First-principles data

| crystal | space group | system | theory | initial-state shift [eV] |
|---|---|---|---|---|
| orthorhombic LaTiO₃ | Pnma, No. 62 | Ti(2p) photoemission peak, reference: titanium, in space group 194 | r²SCAN | 1.12 |